Computed values

Calculations on a neutral Ca vacancy defect in triclinic CaGd4O7 [P-1, no. 2] (Wyckoff position 2i (0.11, 0.33, 0.06), Ca-rich limit) with r2SCAN yield an unrelaxed defect formation energy of 10.64 eV and a change in net magnetic moment of 0.0 μB.